Q: What does DFT (r2SCAN) give for CsGaSn2F8 (P-1, No. 2)?
A: The mean Cs Bader volume is 35.9 Å^3, the mean Ga Bader volume is 6.5 Å^3, the mean Sn Bader volume is 24.2 Å^3 and the mean F Bader volume is 15.6 Å^3.

Q: What does DFT (r2SCAN) give for TaFe2Pd8 (C2/m, No. 12)?
A: The mean Ta Bader volume is 12.7 Å^3, the mean Fe Bader volume is 10.9 Å^3 and the mean Pd Bader volume is 15.9 Å^3.

Q: What does DFT (r2SCAN) give for HfZr2Rh (Cmcm, No. 63)?
A: The mean Hf Bader volume is 19.5 Å^3, the mean Zr Bader volume is 19.1 Å^3 and the mean Rh Bader volume is 24.6 Å^3.

Q: What does DFT (r2SCAN) give for Ba5Tm8Zn4O21 (I4/m)?
A: The mean Ba Bader volume is 22.6 Å^3, the mean Tm Bader volume is 11.9 Å^3, the mean Zn Bader volume is 9.3 Å^3 and the mean O Bader volume is 13.1 Å^3.